DFT results

rVV10 run on SbN2SeS [C2/m] (remark: doubtful: the cell may not be fully relaxed) finished: highest Γ-point phonon frequency of the simulation cell = 2301 cm-1
PET-OMAD-S (machine-learned potential) run on CaHgO2 [R-3m], +4.5% uniaxial strain along [11-20], other dimensions held finished: ΔE vs. the undeformed cell = 9.614 meV/atom, tension-positive uniaxial stress = 3.877 GPa